Compound, Space group, Functional, r2SCAN work of adhesion to Ni(001) [J/m²]
Sc3CuSi2, Pnma, r2SCAN, 3.54